DFT results

| formula | space group | functional | no(589 nm) | refractive index nc at 589 nm |
|---|---|---|---|---|
| Pb3P6O6N8 | No. 147 | r2SCAN shifted to the HSE06 gap + spin-orbit coupling | 2.16 | 2.20 |
| barium cobalt protactinium oxide (Ba2Co2PaO6) | No. 166 | r2SCAN+U shifted to the HSE06 gap | 2.10 | 2.29 |